First-principles data

Boltzmann equation in r²SCAN+U run on NiTiTeO6 (P312), temperature: 300 finished: mean fractional linewidth ⟨Γ/ω⟩ at T = 300 K from the r2SCAN+U phonon Boltzmann equation = 1.71 %, relative contribution of phonon coherences to the lattice thermal conductivity at 300 K (BTE, r2SCAN+U) = 3.35 %